Simulation summary

crystal; symmetry; method; remark; result
Cu2CdSiSe2Te2; C2; PET-MAD-S 1.6 (machine-learned potential); without LO-TO splitting; top optical phonon 375 cm-1
Tm2MgSe4; Fd-3m; r²SCAN and r²SCAN+rVV10; -; static permittivity 12.1